Calculated properties

hexagonal Al2MnZr6 (space group P-62m, hexagonal); DFT-r2SCAN; electrons per atom (filled shells, Zr 4d): 3.1; band centre from the Fermi level (filled shells, Zr 4d): -1.43 eV; electrons per atom (filled shells, Mn 3d): 5.7; band centre from the Fermi level (filled shells, Mn 3d): -2.46 eV; electrons per atom (filled shells, Al 3p): 2.4; band centre from the Fermi level (filled shells, Al 3p): -1.93 eV
orthorhombic GdGeNiSi (space group Cmcm, orthorhombic); DFT-r2SCAN; states at the Fermi level: 0.33 per eV per atom
Y6CuAl2 (space group P42/mnm); DFT-r2SCAN; resistivity times mean free path along worst axis: 46.7 ×10⁻¹⁶ Ω m²
monoclinic HfTe4V2 (space group C2/m, monoclinic); DFT-PBEsol (remark: not the ground state); density: 7.758 g/cm³; mean distance to the nearest neighbour: 2.750 Å; lattice constant a: 13.94 Å; lattice constant b: 3.989 Å; lattice constant c: 7.032 Å; β of the conventional cell: 120.0 °
RuNi7 (space group Fm-3m); SevenNet-0 (machine-learned potential); longitudinal speed of sound in a polycrystal: 6.083 km/s; transverse speed of sound in a polycrystal: 2.852 km/s; elastic Debye temperature: 426.4 K
tetragonal AgAu12Mg3 (space group P4/mmm, tetragonal); DFT-r2SCAN; plasma frequency: 7.43 eV; rms Fermi velocity: 11.3 ×10⁵ m/s; resistivity times mean free path: 10.4 ×10⁻¹⁶ Ω m²; lowest plasma frequency: 7.22 eV; highest plasma frequency: 7.53 eV; resistivity times mean free path along best axis: 10.2 ×10⁻¹⁶ Ω m²
orthorhombic AtO2U (space group Cmcm, orthorhombic); DFT-HSE06; computed least direct gap: 1.22 eV
tetragonal BCa3N3 (space group P4/mmm, tetragonal), absolute temperature 600 K; DFT-r2SCAN; lattice thermal conductivity (a): 5.9 W/(m K); lattice thermal conductivity (b): 5.9 W/(m K); lattice thermal conductivity (c): 2.4 W/(m K)
SmRh(110) on SrHCl(001); r²SCAN+rVV10 with HSE06 band edges (remark: this method failed a lab check: a barrier's change between two metals on one substrate; 4f levels left out); electron barrier: 1.01 eV; hole barrier: 4.03 eV
tetragonal CoGa2Zr (space group I4mm, tetragonal); DFT-r2SCAN; formation energy: -0.5 eV per atom
monoclinic CrS2Sn (space group Cm, monoclinic); r²SCAN+rVV10; largest spin moment within a sphere: 2.64 μB
R-3m RbLuS2(10-14) on P4mm BaTiO3(210); r²SCAN+rVV10; work of separation: 1.54 J/m²; shortest distance across: 2.18 Å; interface dipole: -0.106 eV